{"compound": "ZrInAl₂", "space_group": "P4/mmm, #123", "method": "r²SCAN", "mean Bader effective charge Q_B of Zr [e]": 0.95, "mean Bader effective charge Q_B of In [e]": -0.81, "mean Bader effective charge Q_B of Al [e]": -0.07}
{"compound": "Y₃ONSe₂", "space_group": "C2/m, #12", "method": "r²SCAN", "mean Bader effective charge Q_B of Y [e]": 2.04, "mean Bader effective charge Q_B of O [e]": -1.44, "mean Bader effective charge Q_B of N [e]": -1.86, "mean Bader effective charge Q_B of Se [e]": -1.40}
{"compound": "HfFe₆Zn₆", "space_group": "Immm, #71", "method": "r²SCAN", "mean Bader effective charge Q_B of Hf [e]": 1.56, "mean Bader effective charge Q_B of Fe [e]": -0.13, "mean Bader effective charge Q_B of Zn [e]": -0.13}
{"compound": "TiWCr", "space_group": "I4mm, #107", "method": "r²SCAN", "mean Bader effective charge Q_B of Ti [e]": 1.13, "mean Bader effective charge Q_B of W [e]": -0.91, "mean Bader effective charge Q_B of Cr [e]": -0.22}
{"compound": "RbTl(H2PO4)2", "space_group": "P21", "method": "r²SCAN", "mean Bader effective charge Q_B of Rb [e]": 0.91, "mean Bader effective charge Q_B of Tl [e]": 0.86, "mean Bader effective charge Q_B of H [e]": 0.67, "mean Bader effective charge Q_B of P [e]": 3.87, "mean Bader effective charge Q_B of O [e]": -1.52}
{"compound": "NbZnGa₂", "space_group": "I4̄m2, #119", "method": "r²SCAN", "mean Bader effective charge Q_B of Nb [e]": 0.77, "mean Bader effective charge Q_B of Zn [e]": -0.14, "mean Bader effective charge Q_B of Ga [e]": -0.32}
{"compound": "MgRh₄Si₆", "space_group": "I4̄2m, #121", "method": "r²SCAN", "mean Bader effective charge Q_B of Mg [e]": 1.64, "mean Bader effective charge Q_B of Rh [e]": -1.38, "mean Bader effective charge Q_B of Si [e]": 0.65}
{"compound": "LiGaHfCl6", "space_group": "P-31c", "method": "r²SCAN+rVV10", "mean Bader effective charge Q_B of Li [e]": 0.91, "mean Bader effective charge Q_B of Ga [e]": 0.81, "mean Bader effective charge Q_B of Hf [e]": 2.50, "mean Bader effective charge Q_B of Cl [e]": -0.70}
{"compound": "V₂FeB₂", "space_group": "Immm, #71", "method": "r²SCAN", "mean Bader effective charge Q_B of V [e]": 1.14, "mean Bader effective charge Q_B of Fe [e]": -0.21, "mean Bader effective charge Q_B of B [e]": -1.04}
{"compound": "ordered BaIn₀.₇₅Al₀.₂₅", "space_group": "Pmm2, #25", "method": "r²SCAN", "mean Bader effective charge Q_B of Ba [e]": 1.14, "mean Bader effective charge Q_B of In [e]": -1.21, "mean Bader effective charge Q_B of Al [e]": -0.94}
{"compound": "C₂₁H₁₄O₂Se", "space_group": "P1, #1", "method": "r²SCAN+rVV10", "mean Bader effective charge Q_B of C [e]": 0.05, "mean Bader effective charge Q_B of H [e]": 0.07, "mean Bader effective charge Q_B of O [e]": -1.19, "mean Bader effective charge Q_B of Se [e]": 0.33}
{"compound": "Sr₄YSe₅", "space_group": "I4/m, #87", "method": "r²SCAN+rVV10", "mean Bader effective charge Q_B of Sr [e]": 1.45, "mean Bader effective charge Q_B of Y [e]": 1.86, "mean Bader effective charge Q_B of Se [e]": -1.53}
{"compound": "MgPt₂Ag", "space_group": "P4/mmm, #123", "method": "r²SCAN", "mean Bader effective charge Q_B of Mg [e]": 1.64, "mean Bader effective charge Q_B of Pt [e]": -0.80, "mean Bader effective charge Q_B of Ag [e]": -0.05}
{"compound": "Tl₄CdPu₃O₁₂", "space_group": "Im3̄m, #229", "method": "r²SCAN+U", "mean Bader effective charge Q_B of Tl [e]": 0.79, "mean Bader effective charge Q_B of Cd [e]": 1.41, "mean Bader effective charge Q_B of Pu [e]": 2.69, "mean Bader effective charge Q_B of O [e]": -1.05}
{"compound": "K₂CmCl₅", "space_group": "Pnma, #62", "method": "r²SCAN+rVV10", "mean Bader effective charge Q_B of K [e]": 0.86, "average Bader charge of Cm [e]": 2.06, "mean Bader effective charge Q_B of Cl [e]": -0.76}
{"compound": "Pb₂NiTeO₆", "space_group": "Fm3̄m, #225", "method": "r²SCAN+U", "mean Bader effective charge Q_B of Pb [e]": 1.46, "mean Bader effective charge Q_B of Ni [e]": 1.43, "mean Bader effective charge Q_B of Te [e]": 3.45, "mean Bader effective charge Q_B of O [e]": -1.30}
{"compound": "Ag₆CuCl₈", "space_group": "P1̄, #2", "method": "r²SCAN+U+rVV10", "mean Bader effective charge Q_B of Ag [e]": 0.62, "mean Bader effective charge Q_B of Cu [e]": 0.94, "mean Bader effective charge Q_B of Cl [e]": -0.58}
{"compound": "Ta4MnNi", "space_group": "I422", "method": "r²SCAN", "mean Bader effective charge Q_B of Ta [e]": 0.57, "mean Bader effective charge Q_B of Mn [e]": -0.84, "mean Bader effective charge Q_B of Ni [e]": -1.44}
{"compound": "Ca₁₀(AsO₄)₆S", "space_group": "P3̄, #147", "method": "r²SCAN", "mean Bader effective charge Q_B of Ca [e]": 1.64, "mean Bader effective charge Q_B of As [e]": 2.80, "mean Bader effective charge Q_B of O [e]": -1.32, "mean Bader effective charge Q_B of S [e]": -1.52}
{"compound": "Hf₂ZrPt₄Sb₄", "space_group": "I4̄2m, #121", "method": "r²SCAN", "mean Bader effective charge Q_B of Hf [e]": 1.83, "mean Bader effective charge Q_B of Zr [e]": 1.77, "mean Bader effective charge Q_B of Pt [e]": -1.45, "mean Bader effective charge Q_B of Sb [e]": 0.09}
{"compound": "C7H11NO3S", "space_group": "Cc", "method": "r²SCAN+rVV10", "mean Bader effective charge Q_B of C [e]": 0.19, "mean Bader effective charge Q_B of H [e]": 0.06, "mean Bader effective charge Q_B of O [e]": -1.26, "mean Bader effective charge Q_B of N [e]": -1.33, "mean Bader effective charge Q_B of S [e]": 3.08}
{"compound": "YNi₆Pt₆", "space_group": "Immm, #71", "method": "r²SCAN", "mean Bader effective charge Q_B of Y [e]": 1.88, "mean Bader effective charge Q_B of Ni [e]": 0.27, "mean Bader effective charge Q_B of Pt [e]": -0.58}
{"compound": "CaGa₂", "space_group": "Imma, #74", "method": "r²SCAN", "mean Bader effective charge Q_B of Ca [e]": 1.33, "mean Bader effective charge Q_B of Ga [e]": -0.67}
{"compound": "Mg₄Pd₅Ag", "space_group": "P4/mmm, #123", "method": "r²SCAN", "mean Bader effective charge Q_B of Mg [e]": 1.58, "mean Bader effective charge Q_B of Pd [e]": -1.27, "mean Bader effective charge Q_B of Ag [e]": -0.01}
{"compound": "CaRh4Ge6", "space_group": "I-42m", "method": "r²SCAN", "mean Bader effective charge Q_B of Ca [e]": 1.42, "mean Bader effective charge Q_B of Rh [e]": -0.68, "mean Bader effective charge Q_B of Ge [e]": 0.22}
{"compound": "C10H24CuN4O14", "space_group": "P-1", "method": "r²SCAN+rVV10", "mean Bader effective charge Q_B of N [e]": -1.24, "mean Bader effective charge Q_B of H [e]": 0.40, "mean Bader effective charge Q_B of Cu [e]": 1.28, "mean Bader effective charge Q_B of C [e]": 1.15, "mean Bader effective charge Q_B of O [e]": -1.24}
{"compound": "MgPdPtCu", "space_group": "F4̄3m, #216", "method": "r²SCAN", "mean Bader effective charge Q_B of Mg [e]": 1.62, "mean Bader effective charge Q_B of Pd [e]": -0.62, "mean Bader effective charge Q_B of Pt [e]": -1.21, "mean Bader effective charge Q_B of Cu [e]": 0.21}
{"compound": "Y₂CuInS₄", "space_group": "Cmcm, #63", "method": "r²SCAN", "mean Bader effective charge Q_B of Y [e]": 2.01, "mean Bader effective charge Q_B of Cu [e]": 0.45, "mean Bader effective charge Q_B of In [e]": 0.73, "mean Bader effective charge Q_B of S [e]": -1.30}
{"compound": "Ca₂Ni₂Ga", "space_group": "Immm, #71", "method": "r²SCAN", "mean Bader effective charge Q_B of Ca [e]": 1.29, "mean Bader effective charge Q_B of Ni [e]": -1.00, "mean Bader effective charge Q_B of Ga [e]": -0.58}
{"compound": "CoV₃(PO₄)₆", "space_group": "P1, #1", "method": "r²SCAN+U", "mean Bader effective charge Q_B of Co [e]": 1.96, "mean Bader effective charge Q_B of V [e]": 2.51, "mean Bader effective charge Q_B of P [e]": 3.90, "mean Bader effective charge Q_B of O [e]": -1.37}
{"compound": "Hf₅SnSb₂", "space_group": "I4/mcm, #140", "method": "r²SCAN", "mean Bader effective charge Q_B of Hf [e]": 0.96, "mean Bader effective charge Q_B of Sn [e]": -1.44, "mean Bader effective charge Q_B of Sb [e]": -1.67}
{"compound": "MnRh6Cu", "space_group": "P4/mmm", "method": "r²SCAN", "mean Bader effective charge Q_B of Mn [e]": 0.93, "mean Bader effective charge Q_B of Rh [e]": -0.20, "mean Bader effective charge Q_B of Cu [e]": 0.27}